{"formula": "zinc-blende Ge0.5Si0.5", "xc": "r²SCAN+rVV10", "unit cell volume [Å³]": 169.4, "number of atoms in the cell": 8}
{"formula": "NbCo7", "sg": "Fm-3m", "xc": "r²SCAN", "unit cell volume [Å³]": 369.0, "number of atoms in the cell": 32, "volume per atom [Å³]": 11.53}
{"formula": "Sr2Ca2Cd2As2SbP", "sg": "Cm", "xc": "SevenNet-0+D3(BJ) (machine-learned potential)", "unit cell volume (20 atoms) [Å³]": 529.0}
{"formula": "Ga7AlP3As5", "sg": "Cm", "xc": "GGA-PBEsol", "unit cell volume [Å³]": 694.7, "number of atoms in the cell": 32, "volume per atom [Å³]": 21.71}